{"compound": "Ba3La", "space_group": "Cmmm", "method": "DFT (PBEsol)", "volume of the unit cell (Z = 2) [Å³]": 396.6, "volume per atom [Å³]": 49.57}
{"compound": "LuInSi2O7", "space_group": "C2", "method": "PET-OMAD-S (machine-learned potential)", "volume of the unit cell [Å³]": 272.0, "number of atoms in the cell": 22}
{"compound": "Mo3Si5Ge", "space_group": "C2", "method": "HSE06 hybrid DFT", "volume of the unit cell [Å³]": 242.0, "number of atoms in the cell": 18}
{"compound": "La3Th", "space_group": "Pmmm", "method": "r2SCAN meta-GGA", "volume of the unit cell (Z = 2) [Å³]": 283.7, "volume per atom [Å³]": 35.46}
{"compound": "c-BP", "method": "DFT-LDA", "volume of the unit cell [Å³]": 90.54, "number of formula units Z": 4}
{"compound": "Pt3Si2", "space_group": "P2_1/m", "method": "r2SCAN meta-GGA", "volume of the unit cell [Å³]": 150.0, "number of atoms in the cell": 10}
{"compound": "Mg2Hf5Zr3Zn2", "space_group": "Imm2", "method": "PET-OMat-S (machine-learned potential)", "volume of the unit cell [Å³]": 518.4, "number of formula units Z": 2, "volume per atom [Å³]": 21.60}
{"compound": "Zn4S3Se", "space_group": "P-4m2", "method": "Stillinger-Weber (force field)", "volume of the unit cell [Å³]": 164.9, "number of atoms in the cell": 8}